Calculated properties

compound  symmetry  method  result
rhombohedral Zn3BeS4  No. 160  r2SCAN  electron DOS effective mass 0.23 m₀; 300 K effective density of conduction-band states NC 2.8e+18 cm⁻³; energy distance from the lowest conduction band to the next 0.94 eV; hole effective mass mh* 0.79 m₀; hole density-of-states effective mass 1.7 m₀; effective density of states at the valence band edge at 300 K 5.6e+19 cm⁻³
hexagonal Co3MnO8  No. 186  r2SCAN+U  electron DOS effective mass 13 m₀; 300 K effective density of conduction-band states NC 1.2e+21 cm⁻³; energy offset of the next same-spin conduction band 0.00 eV; hole effective mass mh* 16 m₀; hole density-of-states effective mass 20 m₀; effective density of states at the valence band edge at 300 K 2.2e+21 cm⁻³
triclinic C15H16AgN3O3S  No. 2  r2SCAN+rVV10  electron DOS effective mass 4.9 m₀; 300 K effective density of conduction-band states NC 2.7e+20 cm⁻³; energy distance from the lowest conduction band to the next 0.01 eV; hole effective mass mh* 6.0 m₀; hole density-of-states effective mass 7.8 m₀; effective density of states at the valence band edge at 300 K 5.5e+20 cm⁻³
NaCrF6  P-1  r2SCAN+U  electron DOS effective mass 8.3 m₀; 300 K effective density of conduction-band states NC 6e+20 cm⁻³; energy offset of the next same-spin conduction band 0.00 eV; energy distance to the bottom of the conduction band of opposite spin 0.86 eV; hole effective mass mh* 14 m₀; hole density-of-states effective mass 9.1 m₀
Ru2NbAl  Fm-3m  HSE06 with spin–orbit coupling  electron DOS effective mass 0.39 m₀; 300 K effective density of conduction-band states NC 6.2e+18 cm⁻³; hole effective mass mh* 0.37 m₀; hole density-of-states effective mass 0.51 m₀; effective density of states at the valence band edge at 300 K 9.1e+18 cm⁻³
monoclinic Na2Ag2PaTe4  No. 12  r2SCAN+rVV10  electron DOS effective mass 2.5 m₀; 300 K effective density of conduction-band states NC 1e+20 cm⁻³; energy offset of the next same-spin conduction band 0.18 eV; hole density-of-states effective mass 19 m₀; effective density of states at the valence band edge at 300 K 2.2e+21 cm⁻³; energy separation to the next valence band of the same spin 0.28 eV
tetragonal Cs2KTaTe4  No. 121  r2SCAN+rVV10  electron DOS effective mass 0.84 m₀; 300 K effective density of conduction-band states NC 1.9e+19 cm⁻³; energy distance from the lowest conduction band to the next 0.07 eV; hole effective mass mh* 1.1 m₀; hole density-of-states effective mass 1.7 m₀; effective density of states at the valence band edge at 300 K 5.7e+19 cm⁻³
FrRa2Co2F9  R3m  r2SCAN+U  electron DOS effective mass 22 m₀; 300 K effective density of conduction-band states NC 2.6e+21 cm⁻³; energy offset of the next same-spin conduction band 0.87 eV; energy distance to the bottom of the conduction band of opposite spin 0.02 eV; hole density-of-states effective mass 28 m₀; effective density of states at the valence band edge at 300 K 3.8e+21 cm⁻³
rhombohedral Na2TeCl6  No. 148  r2SCAN+rVV10  electron DOS effective mass 9.8 m₀; 300 K effective density of conduction-band states NC 7.8e+20 cm⁻³; energy distance from the lowest conduction band to the next 0.05 eV; hole effective mass mh* 10 m₀; hole density-of-states effective mass 9.4 m₀; effective density of states at the valence band edge at 300 K 7.3e+20 cm⁻³
triclinic Cu2NiSnSe4 (copper nickel tin selenide)  No. 1  r2SCAN  electron DOS effective mass 6.5 m₀; 300 K effective density of conduction-band states NC 4.2e+20 cm⁻³; energy offset of the next same-spin conduction band 0.01 eV; hole effective mass mh* 1.5 m₀; hole density-of-states effective mass 2.5 m₀; effective density of states at the valence band edge at 300 K 9.6e+19 cm⁻³
orthorhombic RbGeI3 (rubidium germanium triiodide)  No. 19  r2SCAN+rVV10  electron DOS effective mass 1.6 m₀; 300 K effective density of conduction-band states NC 5.3e+19 cm⁻³; energy distance from the lowest conduction band to the next 0.00 eV; hole effective mass mh* 1.1 m₀; hole density-of-states effective mass 1.6 m₀; effective density of states at the valence band edge at 300 K 5.1e+19 cm⁻³
HgBr2·H2O  Cmc21  r2SCAN+rVV10  electron DOS effective mass 0.56 m₀; 300 K effective density of conduction-band states NC 1e+19 cm⁻³; energy distance from the lowest conduction band to the next 0.77 eV; hole effective mass mh* 2.1 m₀; hole density-of-states effective mass 3.0 m₀; effective density of states at the valence band edge at 300 K 1.3e+20 cm⁻³